Ba2BiNbO6 (R-3) / PBEsol / unit cell volume (hexagonal axes): 465.1 Å³ / number of formula units Z: 3